Calculated properties

Ca₂PbSnSi₂O₁₀ in P1̄ | DFT-r2SCAN | cell volume V 202.2 Å³ | number of formula units Z 1
V₃Cr₂Al₂ in R3̄m | DFT-r2SCAN | volume of the conventional unit cell (hexagonal axes) 288.1 Å³ | number of atoms in the cell 21
OsGe₂ in C2/m | DFT-r2SCAN | unit cell volume (12 atoms) 188.4 Å³
VReB₂ in Amm2 | DFT-r2SCAN | cell volume (8 atoms) 75.20 Å³
Fe₂Pd₈Al in C2/m | DFT-PBEsol | unit cell volume (Z = 2) 309.1 Å³
LiPdH in P4/mmm | DFT-r2SCAN | volume of the unit cell (Z = 1) 30.18 Å³
ZnFe2Mo2O10 in P3m1 | r²SCAN+U | unit cell volume (30 atoms) 400.5 Å³ | volume per atom 13.35 Å³
RePd7Pt in Imm2 | PET-OMat-S (machine-learned potential) | volume of the conventional unit cell (Z = 2) 273.1 Å³
AcSbTe in Pnma | DFT-PBE | cell volume V (12 atoms) 414.6 Å³ | volume per atom 34.55 Å³
K₃Zr₈O₈N₄ in P3̄m1 | DFT-r2SCAN | volume of the unit cell 323.4 Å³ | number of formula units Z 1
ZrVSi₂ in P4/mmm | DFT (LDA) | conventional cell volume 65.66 Å³ | number of formula units Z 1
MoNCl₃ in P1̄ | r²SCAN+D4 | cell volume 499.6 Å³ | number of formula units Z 4
Li₂CaSi₄S₄ in P3̄m1 | r²SCAN+rVV10 | cell volume (11 atoms) 222.9 Å³
LuB₆ in Pm3̄m | PET-OMat-S (machine-learned potential) | unit cell volume 67.67 Å³ | number of atoms in the cell 7
CePt in Cmcm | DFT-PBE | unit cell volume (8 atoms) 189.5 Å³
Ti₃SnC₄ in P4̄3m | GFN1-xTB (tight binding) | cell volume 96.91 Å³ | number of formula units Z 1 | volume per atom 12.11 Å³
ordered Ge₀.₅Sn₀.₅HfO₄ in P4̄m2 | MACE-MPA-0 (machine-learned potential) | cell volume (12 atoms) 332.6 Å³
La₉Co in P3̄m1 | DFT-r2SCAN | volume of the unit cell 730.2 Å³ | number of atoms in the cell 20 | volume per atom 36.51 Å³
PdPtSe2 in P-3m1 | DFT-PBEsol | conventional cell volume 72.57 Å³ | number of atoms in the cell 4
Pb₂GeSiO₈ in C2/m | DFT-r2SCAN | unit cell volume 267.3 Å³ | number of formula units Z 2
In₆SbAs₅ in P3m1 | DFT-PBEsol | unit cell volume (Z = 1) 349.9 Å³ | volume per atom 29.16 Å³
B20 RhSi in P213 | DFT-r2SCAN | unit cell volume (Z = 4) 102.7 Å³
L10 PtFe in P4/mmm | PET-OMat-S (machine-learned potential) (remark: not the ground state) | cell volume 26.01 Å³ | number of formula units Z 1
Ti₃C₂N in Immm | SOGGA11 | unit cell volume 121.3 Å³ | number of formula units Z 2 | volume per atom 10.11 Å³
TaCo₃ in R3̄m | DFT-r2SCAN | volume of the unit cell (hexagonal axes, 36 atoms) 426.2 Å³
RhGe in Pnma | HSE06+D3 | volume of the unit cell (8 atoms) 113.9 Å³ | volume per atom 14.24 Å³
Zn₅Al₁₈O₃₂ in R3m | DFT-HSE06 | cell volume (hexagonal axes, Z = 3) 1543 Å³
LiO in P6̄m2 | MACE-MPA-0 (machine-learned potential) | conventional cell volume 35.70 Å³ | number of atoms in the cell 4 | volume per atom 8.925 Å³
LaZn₁₃ in Fm3̄c | r²SCAN+rVV10 | unit cell volume 1724 Å³ | number of formula units Z 8 | volume per atom 15.39 Å³
LiFeP in P4/nmm | DFT-PBE | unit-cell volume (6 atoms) 79.84 Å³ | volume per atom 13.31 Å³
SnGe₂S₃ in I4/mmm | DFT-PBE | cell volume V (12 atoms) 263.1 Å³ | volume per atom 21.92 Å³
4H-SiC | DFT (LDA) | conventional cell volume 81.04 Å³ | number of atoms in the cell 8 | volume per atom 10.13 Å³